DFT results

CdCo₄Lu (F-43m, no. 216); r2SCAN; M_tot per f.u.: 6.19 μB
CoF₆Ga (R-3, no. 148); PBEsol+U (remark: another spin order may be lower); net magnetic moment: 4.0 μB per formula unit
CeRh₆Sb (Fm-3m, no. 225); PBE; total spin moment per formula unit: 0.00 μB
Co₂CrSe₄ (C2/m, no. 12); PBEsol (remark: another spin order may be lower); total magnetic moment per formula unit: 1.81 μB
Ni7CuGe2Si2 (Pm); r2SCAN; M_tot per f.u.: 0.00 μB
MnVCo6Si4 (C2/m); optB86b-vdW (remark: another spin order may be lower); magnetic moment: 9.11 μB per formula unit
Hf7Rh2B11 (P-3m1); r2SCAN; total spin moment: 0.00 μB/formula unit
CoCrFeGe (Imm2, no. 44); r2SCAN; magnetic moment per formula unit: 0.00 μB